Simulation summary

r2SCAN meta-GGA run on Pd3Pt3Ge2 (space group Pmmm, #47) finished: energy above hull (E_hull) = 88 meV atom⁻¹, cohesive energy per atom = 4.94 eV atom⁻¹, total DOS at the Fermi energy = 0.31 per eV per atom, bare Sommerfeld coefficient = 5.76 mJ/(mol K²), density ρ = 14.56 g/cm^3, ΔEf with SOC = -0.283 eV atom⁻¹
r2SCAN meta-GGA run on A15 Mo3Os (space group Pm-3n, #223) finished: energy above hull (E_hull) = 26 meV atom⁻¹, cohesive energy per atom = 6.24 eV atom⁻¹, total DOS at the Fermi energy = 0.91 per eV per atom, bare Sommerfeld coefficient = 8.56 mJ/(mol K²), density ρ = 12.94 g/cm^3, ΔEf with SOC = 0.003 eV atom⁻¹; vs experimental value: density 13.1 g/cm³ (approximate)